[r2SCAN+U] Na2CuF4 (P2_1/c) (remark: the magnetic order is undecided): site magnetic moment (max.) = 0.80 Bohr magnetons, Js = 0.14 T, magnetic energy difference ΔE = E_other − EFM (lowest-energy other order) = 0.0 meV per magnetic atom